Calculated properties

Calculations on C2H2N4O3 (space group P21/c) with r2SCAN+rVV10 yield a cell volume of 431.6 Å³ and a number of formula units Z of 4.

With SCAN, we obtain for SnSi₃ (tin silicide) (space group P4̄m2) a volume of the unit cell of 92.91 Å³ and a number of formula units Z of 1.